Crystal, Symmetry, Method, Result
Ta2CN, "Amm2, #38", PBEsol, unit cell volume 278.0 Å³; number of atoms in the cell 24; volume per atom 11.58 Å³
GaAuZr4, "I422, #97", r2SCAN, unit cell volume 249.2 Å³; number of formula units Z 2
elemental potassium, "Im-3m, #229", PBE, unit cell volume 146.4 Å³; number of atoms in the cell 2
CaMgS2, R-3m, r2SCAN, unit cell volume (hexagonal axes) 243.0 Å³; number of formula units Z 3
Y2CoAuAl4, Amm2, r2SCAN, unit cell volume (Z = 2) 299.8 Å³
Au3Li3H4F2, "Cm, #8", PBEsol, unit cell volume (Z = 2) 265.3 Å³
FeMnO3, "P-1, #2", r2SCAN+U+rVV10, unit cell volume (10 atoms) 101.2 Å³; volume per atom 10.12 Å³
AuLuTe2, "R-3m, #166", r2SCAN+SOC, unit cell volume (hexagonal axes) 332.9 Å³; number of atoms in the cell 12
PuTl4O5, "I4/m, #87", r2SCAN, unit cell volume 384.6 Å³; number of atoms in the cell 20; volume per atom 19.23 Å³
MoW3Se12, "P4, #75", PBE+D3(BJ), unit cell volume 443.1 Å³; number of formula units Z 1
AlGa2Sb3, "I-4m2, #119", PET-OMat-S (machine-learned potential), unit cell volume (12 atoms) 361.2 Å³; volume per atom 30.10 Å³
CdSb2S4, "C2/m, #12", rVV10, unit cell volume (28 atoms) 704.1 Å³
CdHgSnSiP4, Ama2, PET-MAD-S 1.6 (machine-learned potential), unit cell volume 747.3 Å³; number of formula units Z 4; volume per atom 23.35 Å³
hcp argon, "P6_3/mmc, #194", HSE06+D3, unit cell volume (2 atoms) 85.79 Å³
barium bismuth oxide, "R3, #146", PBEsol, unit cell volume (hexagonal axes) 536.9 Å³; number of formula units Z 6; volume per atom 17.90 Å³
Mo4NbSi, "Amm2, #38", HISS, unit cell volume 181.6 Å³; number of formula units Z 2
Bi2STeF2, "P3m1, #156", LDA, unit cell volume (Z = 1) 139.0 Å³
Sn3PdSr, "I4mm, #107", PET-OMat-S (machine-learned potential), unit cell volume (Z = 2) 270.8 Å³; volume per atom 27.08 Å³
P2FeGaO6, R3m, MACE-MPA-0 (machine-learned potential), unit cell volume (hexagonal axes) 405.5 Å³; number of formula units Z 3
SnAlCuSc, "Pmmm, #47", r2SCAN, unit cell volume 71.03 Å³; number of formula units Z 1; volume per atom 17.76 Å³
NbTaSc2O8, "Pnc2, #30", MACE-MPA-0 (machine-learned potential), unit cell volume 285.3 Å³; number of formula units Z 2
Sc3LaAs4Se4, "Pm, #6", MACE-MPA-0 (machine-learned potential), unit cell volume (Z = 1) 259.7 Å³; volume per atom 21.64 Å³
BST 50/50, "R3m, #160", N12, "unit cell volume (hexagonal axes, 30 atoms) 367.9 Å³; volume per atom 12.26 Å³"
BiMg6ScO9, P21/m, r2SCAN+U, unit cell volume (34 atoms) 399.8 Å³